{"formula": "monoclinic intermetallic Ca₂Au₂In₃", "sg": "C2/m", "xc": "DFT (r2SCAN)", "second-order elastic constant C44 [GPa]": 34.1, "second-order elastic constant C55 [GPa]": 22.4, "second-order elastic constant C66 [GPa]": 29.1, "second-order elastic constant C15 [GPa]": 3.5, "second-order elastic constant C25 [GPa]": 0.0, "second-order elastic constant C35 [GPa]": 3.0}
{"formula": "Be2Br3I", "sg": "Cm", "case": "on the lattice of Be2Cl3I", "xc": "HSE06+BSE", "E_b (lowest direct exciton) [eV]": 1.054, "energy of the first bright exciton [eV]": 5.320, "refractive index at 589 nm including excitonic effects": 2.000}